First-principles data

- N2 Nb1 Ta1 (space group #156): PBE unit-cell volume (4 atoms) 52.76 Å³
- Fe1 Hf2 In1 (space group #123): LDA unit-cell volume 69.90 Å³, number of atoms in the cell 4